First-principles data

## RhSBr in P3m1, #156
r²SCAN+rVV10 results
cell volume V (Z = 1): 61.71 Å³

## B<sub>2</sub>PSb in R3m, #160
HISS+SOC results
cell volume V (hexagonal axes, 24 atoms): 347.9 Å³

## ScInSe<sub>2</sub> in R3m, #160
DFT (r2SCAN) results
cell volume V (hexagonal axes, Z = 3): 306.8 Å³
volume per atom: 25.57 Å³

## Ni23B6 in Fm-3m
DFT (r2SCAN) results
cell volume V (Z = 4): 1103 Å³
volume per atom: 9.510 Å³

## CuAu-I AlGaAs<sub>2</sub>
TPSS results
cell volume V: 93.07 Å³
number of formula units Z: 1

## Nb<sub>3</sub>GeS<sub>4</sub>O in P-6m2, #187
CHGNet 0.3.0 (machine-learned potential) results
cell volume V: 163.4 Å³
number of formula units Z: 1
volume per atom: 18.15 Å³

## Zr<sub>2</sub>AlSi<sub>2</sub> in C2/c, #15
PET-OMAD-S (machine-learned potential) results
cell volume V: 333.7 Å³
number of formula units Z: 4

## NbSn<sub>2</sub>Se<sub>2</sub>Te<sub>4</sub> in P3m1, #156
optPBE-vdW results
cell volume V: 262.5 Å³
number of atoms in the cell: 9

## CuCd2ScTe4 in R-3m
DFT (r2SCAN) results
cell volume V (hexagonal axes): 816.2 Å³
number of atoms in the cell: 24

## Cd4Hg2SeSTe4 in C222
hybrid DFT (HSE06) results
cell volume V: 779.6 Å³
number of formula units Z: 2

## LiAgIn2Se2S2 in C2
AM05 results
cell volume V (16 atoms): 406.5 Å³

## double perovskite Sr<sub>2</sub>CaIrO<sub>6</sub>
DFT (r2SCAN) results
cell volume V (20 atoms): 275.4 Å³

## Ga<sub>24</sub>ReB<sub>7</sub>N<sub>32</sub> in P1, #1
DFT (r2SCAN) results
cell volume V: 657.3 Å³
number of atoms in the cell: 64

## MgIrRhAl in F-43m
PET-OMat-S (machine-learned potential) results
cell volume V (Z = 4): 227.3 Å³
volume per atom: 14.21 Å³

## In2Ga2PBi3 in Pmm2
DFT-PBEsol results
cell volume V (8 atoms): 250.1 Å³
volume per atom: 31.26 Å³

## Pd<sub>8</sub>Sn<sub>2</sub>Sb in Immm, #71
DFT (r2SCAN) results
cell volume V: 370.9 Å³
number of atoms in the cell: 22

## cinnabar-type mercury(II) telluride
PET-MAD-S 1.6 (machine-learned potential) results
cell volume V (6 atoms): 200.0 Å³

## Mn<sub>2</sub>Rh<sub>3</sub>Si in Cmmm, #65
DFT-PBEsol results
cell volume V (Z = 4): 315.8 Å³

## HfAgSn in P6<sub>3</sub>mc, #186
DFT (r2SCAN) results
cell volume V (Z = 2): 121.5 Å³

## RhAl<sub>8</sub> in I4/mmm, #139
DFT (r2SCAN) results
cell volume V: 274.9 Å³
number of atoms in the cell: 18

## Tl<sub>2</sub>ZrSe<sub>3</sub> in P2<sub>1</sub>/m, #11
HSEsol results
cell volume V (12 atoms): 331.2 Å³

## Sm3Ga5HfO14 in P1
DFT (r2SCAN) results
cell volume V (23 atoms): 284.7 Å³
volume per atom: 12.38 Å³

## Co2Ni2SnSi7 in Fmm2
GFN1-xTB (tight binding) results
cell volume V: 690.5 Å³
number of formula units Z: 4

## Y<sub>2</sub>ZrC<sub>3</sub> in C2/m, #12
PET-MAD-S 1.6 (machine-learned potential) results
cell volume V (Z = 2): 184.5 Å³